Calculated properties

Cu$_{2}$SnCl$_{6}$ [R3, rhombohedral] was studied in HSE06+D3(BJ), where its compression modulus equals 22 GPa.
ordered K$_{0.4}$Na$_{0.6}$H [C2/m, monoclinic] was studied in r²SCAN, where its electron density-of-states effective mass equals 0.67 m₀, its 300 K effective density of conduction-band states N$_{C}$ equals 1.4e+19 cm⁻³, its energy offset of the second conduction band from the first equals 1.01 eV, its hole effective mass equals 2.9 m₀, its effective hole mass for density of states calculations equals 4.9 m₀ and its effective valence band density of states (300 K) equals 2.8e+20 cm⁻³.